| compound | symmetry | theory | result |
|---|---|---|---|
| tetragonal MoPtRh | No. 107 | GGA-PBEsol | volume of the conventional unit cell 86.98 Å³; number of atoms in the cell 6; volume per atom 14.50 Å³ |
| monoclinic MoO8V2 | No. 8 | r²SCAN | unit cell volume (22 atoms) 291.5 Å³; volume per atom 13.25 Å³ |